Computed values

Rb2Ag2SiS4 [C2/c, No. 15] by HSE → computed energy band gap 3.53 eV
LaPt2(100) on top of CaO(100) by r²SCAN+rVV10 (remark: this method failed a lab check: work of separation) → interfacial work of separation 1.00 J m⁻²
Ba2ZnGe3 [Fmmm, No. 69] by r²SCAN → resistivity–mean free path product along the worst axis 101 ×10⁻¹⁶ Ω m²
LaYPd2 [Amm2, No. 38] by r²SCAN → occupation n_4d per Pd atom 9.3, mean energy of the filled palladium 4d states measured from the Fermi level -3.41 eV